Simulation summary

| crystal | space group | functional | bulk modulus K [GPa] |
|---|---|---|---|
| MgZnS2 | P-4m2 | r²SCAN | 68 |